DFT results

RbLiNbBr6 in P-31c was studied in r²SCAN+rVV10, where its energy above hull equals 63 meV/atom, its cohesive energy equals 3.39 eV/atom and its density equals 3.67 g/cm³.
Within r²SCAN+rVV10, BiSb$_{3}$Te$_{6}$ in R$\bar{3}$m is found to have an energy above hull of 0.0 meV/atom, a cohesive energy of 2.76 eV/atom, a density of 6.66 g/cm³ and a formation energy with spin-orbit coupling of -0.142 eV/atom.
Within r2SCAN meta-GGA, Ca$_{5}$Sn$_{2}$N$_{6}$ in C2/m is found to have an energy above hull of 98 meV/atom, a cohesive energy of 4.22 eV/atom, a density of 4.03 g/cm³ and a formation energy with spin-orbit coupling of -0.703 eV/atom.
Within r²SCAN+U, MnGe(SO$_{4}$)$_{3}$ in R3c is found to have an energy above hull of 0.0 meV/atom and a density of 3.16 g/cm³.
RbSrNbO$_{4}$ in P2$_{1}$/m was studied in r2SCAN meta-GGA, where its energy above hull equals 88 meV/atom, its cohesive energy equals 5.70 eV/atom and its density equals 3.70 g/cm³.
Within r2SCAN meta-GGA, Na$_{2}$LaSmS$_{4}$ in P2/m (remark: 4f levels left out) is found to have an energy above hull of 4 meV/atom and a density of 3.90 g/cm³.
NaTi$_{2}$O$_{2}$(AsO$_{4}$) in C2/c was studied in r2SCAN meta-GGA, where its energy above hull equals 72 meV/atom, its cohesive energy equals 5.61 eV/atom and its density equals 3.44 g/cm³.
Within r²SCAN+rVV10, C14H15ClHg2I2N2OS in P-1 is found to have an energy above hull of 244 meV/atom, a cohesive energy of 4.42 eV/atom, a density of 3.22 g/cm³ and a formation energy with spin-orbit coupling of -0.101 eV/atom.
CsTlSnBr6 in P312 was studied in r²SCAN+rVV10, where its energy above hull equals 123 meV/atom, its cohesive energy equals 2.78 eV/atom, its density equals 4.11 g/cm³ and its formation energy with spin-orbit coupling equals -1.032 eV/atom.
K$_{3}$PdH$_{5}$ in P4/mbm was studied in r2SCAN meta-GGA, where its energy above hull equals 0.0 meV/atom, its cohesive energy equals 2.38 eV/atom and its density equals 2.43 g/cm³.
GdWO$_{4}$Br in P$\bar{1}$ was studied in r2SCAN meta-GGA, where its energy above hull equals 0.0 meV/atom, its cohesive energy equals 6.24 eV/atom, its density equals 6.29 g/cm³ and its formation energy with spin-orbit coupling equals -2.706 eV/atom.
Within r2SCAN meta-GGA, Ca2RhNbO6 in P21/c is found to have an energy above hull of 0.0 meV/atom, a cohesive energy of 5.99 eV/atom and a density of 5.28 g/cm³.
Within r2SCAN meta-GGA, CaCd$_{2}$F$_{6}$ in P4$_{2}$/mnm is found to have an energy above hull of 60 meV/atom, a cohesive energy of 4.07 eV/atom and a density of 4.52 g/cm³.
LiPdGeO4 in Imma was studied in r2SCAN meta-GGA, where its energy above hull equals 43 meV/atom, its cohesive energy equals 4.44 eV/atom and its density equals 5.53 g/cm³.
Within r²SCAN+rVV10, Tl$_{3}$Ce$_{2}$NpSe$_{6}$ in C2/m is found to have an energy above hull of 0.0 meV/atom, a cohesive energy of 4.58 eV/atom, a density of 7.23 g/cm³ and a formation energy with spin-orbit coupling of -1.454 eV/atom.
Within r2SCAN meta-GGA, LiYAc2S5 in Cmc21 is found to have an energy above hull of 15 meV/atom, a cohesive energy of 5.40 eV/atom, a density of 5.47 g/cm³ and a formation energy with spin-orbit coupling of -2.335 eV/atom.
Within r2SCAN meta-GGA, La$_{2}$SeSF$_{2}$ in P4mm is found to have an energy above hull of 14 meV/atom, a cohesive energy of 5.90 eV/atom and a density of 5.94 g/cm³.
K3GeSe3 in C2/m was studied in r²SCAN+rVV10, where its energy above hull equals 0.0 meV/atom, its cohesive energy equals 3.30 eV/atom and its density equals 3.29 g/cm³. When K3GeSe3 (phase not stated) is measured, the density is 3.21 g/cm³ (single crystal, calculated from X-ray cell).
Within r2SCAN meta-GGA, monoclinic La$_{2}$SiO$_{5}$ is found to have an energy above hull of 0.0 meV/atom, a cohesive energy of 6.95 eV/atom and a density of 5.46 g/cm³.
Ca$_{2}$TeS in R$\bar{3}$m was studied in r²SCAN+rVV10, where its energy above hull equals 52 meV/atom, its cohesive energy equals 4.66 eV/atom, its density equals 3.67 g/cm³ and its formation energy with spin-orbit coupling equals -2.149 eV/atom.
C$_{17}$H$_{10}$ClF$_{4}$N$_{3}$ in P$\bar{1}$ was studied in r²SCAN+rVV10, where its energy above hull equals 376 meV/atom, its cohesive energy equals 5.15 eV/atom and its density equals 1.69 g/cm³.
Rb$_{3}$MgBr$_{5}$ in I4/mcm was studied in r²SCAN+rVV10, where its energy above hull equals 10 meV/atom, its cohesive energy equals 3.21 eV/atom and its density equals 3.64 g/cm³.
MnSnF$_{6}$ in P312 was studied in r²SCAN+U, where its energy above hull equals 8 meV/atom, its density equals 4.37 g/cm³ and its formation energy with spin-orbit coupling equals -2.838 eV/atom. As measured, MnSnF6 (LiSbF6 type, R-3) has a density of 3.98 g/cm³ (pycnometry).
ZnSnP$_{2}$O$_{7}$ in P$\bar{1}$ was studied in r2SCAN meta-GGA, where its energy above hull equals 52 meV/atom, its cohesive energy equals 4.93 eV/atom, its density equals 3.78 g/cm³ and its formation energy with spin-orbit coupling equals -2.069 eV/atom.
Within r²SCAN+rVV10, ZrSCl$_{3}$ in P2/c is found to have an energy above hull of 63 meV/atom, a cohesive energy of 4.45 eV/atom and a density of 2.91 g/cm³.
Within r²SCAN+U, BaCaCuF6 in Imma is found to have an energy above hull of 64 meV/atom and a density of 4.47 g/cm³.
Within r²SCAN+rVV10, C$_{15}$H$_{18}$Cl$_{2}$O$_{3}$ in P$\bar{1}$ is found to have an energy above hull of 169 meV/atom, a cohesive energy of 4.70 eV/atom and a density of 1.46 g/cm³.
Within r²SCAN+U, AcCrAsO$_{6}$ in C2 is found to have an energy above hull of 88 meV/atom, a density of 6.43 g/cm³ and a formation energy with spin-orbit coupling of -2.433 eV/atom.
Cu$_{5}$Mg$_{4}$Te$_{3}$O$_{18}$ in C2/c was studied in r²SCAN+U, where its energy above hull equals 42 meV/atom, its density equals 5.40 g/cm³ and its formation energy with spin-orbit coupling equals -1.570 eV/atom.
Within r²SCAN+rVV10, C6H10N4O4 in P-1 is found to have an energy above hull of 109 meV/atom, a cohesive energy of 4.69 eV/atom and a density of 1.57 g/cm³.
C$_{7}$H$_{5}$BrO$_{3}$ in P$\bar{1}$ was studied in r²SCAN+rVV10, where its energy above hull equals 201 meV/atom, its cohesive energy equals 5.12 eV/atom and its density equals 2.07 g/cm³.
Within r2SCAN meta-GGA, CuSO4·3H2O in Cc is found to have an energy above hull of 0.0 meV/atom, a cohesive energy of 3.85 eV/atom and a density of 2.69 g/cm³. Measurements on it find a density of 2.66 g/cm³ (monoclinic).